DFT (r2SCAN) run on BiTiZr [Cmcm] finished: volume = 21.5 Å³/atom
DFT (r2SCAN) run on Mo₃Pd₂V₃ [R32] finished: volume = 14.5 Å³/atom